First-principles data

| crystal | symmetry | system | method | calculated VBM–CBM gap [eV] |
|---|---|---|---|---|
| orthorhombic KTl3I4 | Cmmm | - | CAM-B3LYP | 5.2 |
| orthorhombic Y2Mg3In3 | Pmmm | - | r2SCAN | 0.0 |
| monoclinic K2Nb3F9 | C2/m | - | DD-r2SCANH with spin-orbit coupling | 3.7 |
| Ca7Pt24GeO48 | Cmm2 | - | HSE06 | 1.0 |
| Sr2TaN3 | C2/c | - | r2SCAN | 2.9 |
| tetragonal TiAu3Zn2(110) surface | P4/mmm | thickness t = 10.8 Å | r2SCAN | 0.0 |
| rhombohedral Bi15GaZr16O56 | R-3m | - | r2SCAN | 3.2 |
| rhombohedral TlCdSF | R-3m | - | HSE06 | 2.4 |
| orthorhombic Ba2FeO4 | Pnma | - | HSE06 | 2.5 |
| Sr6ZnTc2O12 | C2/m | - | HSE06 | 1.5 |
| tetragonal Mg30CoNbO32 | P4/mmm | - | HSE06 | 1.7 |
| monoclinic BiAs2InSe2Te4 | Pm | biaxial ε∥ = +1.5%, (001) plane | HSE06 | 0.5 |